{"compound": "KNaRhH5", "space_group": "Cm", "method": "r²SCAN", "computed least direct gap [eV]": 1.38}
{"compound": "PbBrF", "space_group": "P-6m2, hexagonal", "method": "HSE06", "computed least direct gap [eV]": 3.64}